TiBrCl (P4/nmm) | PBE | unit-cell volume 135.5 Å³ | number of formula units Z 2 | volume per atom 22.58 Å³
PdAuSi2 (Cmcm) | optB88-vdW | unit cell volume 267.2 Å³ | number of atoms in the cell 16
Au2Sr4O (I4/mmm) | MACE-MPA-0 (machine-learned potential) | conventional cell volume (14 atoms) 413.6 Å³ | volume per atom 29.55 Å³
InNi6 (R-3) | PBEsol | unit-cell volume (hexagonal axes, 21 atoms) 246.8 Å³ | volume per atom 11.75 Å³
TlZnRhI6 (P312) | r2SCAN+D3(BJ)-ATM+SOC | unit cell volume 328.8 Å³ | number of formula units Z 1
WTi2ZrC4 (C2/m) | r2SCAN+D3(BJ)+SOC | cell volume V (16 atoms) 171.4 Å³
Nb5Ru6Pt (Immm) | r2SCAN | volume of the conventional unit cell (24 atoms) 374.0 Å³ | volume per atom 15.58 Å³
Ga9Zn2Y3 (Immm) | r2SCAN | unit cell volume 514.9 Å³ | number of formula units Z 2
SnPd3 (Fm-3m) | LAK | volume of the conventional unit cell 276.7 Å³ | number of formula units Z 4
sodium ozonide (Pcca) | r2SCAN+rVV10 | unit cell volume (Z = 4) 200.6 Å³ | volume per atom 12.54 Å³
Sn2ZnSb2 (P6_3/mmc) | r2SCAN+rVV10 | cell volume V (Z = 2) 292.4 Å³
GeZr2S3Se3 (P3m1) | r2SCAN+rVV10 | unit-cell volume 208.3 Å³ | number of formula units Z 1 | volume per atom 23.15 Å³
Pt5ScSb (P4/mmm) | PBEsol | conventional cell volume (Z = 1) 119.0 Å³
Cs4GeO3N2H4 (P2_1/c) | r2SCAN | conventional cell volume 1066 Å³ | number of atoms in the cell 56
Li4OBrCl (Cmcm) | HSE06 | unit cell volume 395.2 Å³ | number of atoms in the cell 28
Ti3TaSi4 (Pmmm) | r2SCAN+D3(BJ) | volume of the unit cell 115.5 Å³ | number of atoms in the cell 8 | volume per atom 14.44 Å³
BiAgLi2 (Cmcm) | r2SCAN | volume of the conventional unit cell (16 atoms) 348.9 Å³ | volume per atom 21.81 Å³
2H-tungsten diselenide | optB86b-vdW | unit cell volume 123.7 Å³ | number of formula units Z 2
Hg5S4Se (Cm) | HSE06 | volume of the conventional unit cell (20 atoms) 532.7 Å³
AgSbSn (Pmc2_1) | PET-OMat-S (machine-learned potential) | unit cell volume 151.4 Å³ | number of atoms in the cell 6
Ca8Al (I4/mmm) | r2SCAN | volume of the unit cell (18 atoms) 676.6 Å³
Al4Co5Ti3 (Pmm2) | EAM (force field) (remark: doubtful: it relaxed to a cell whose proportions differ from the given one's by over 8%) | cell volume V (Z = 1) 174.0 Å³
zinc hexafluorostannate (Fm-3m) | r2SCAN | volume of the unit cell (Z = 4) 502.7 Å³
WFe3 (Cmcm) | r2SCAN | unit-cell volume 200.3 Å³ | number of formula units Z 4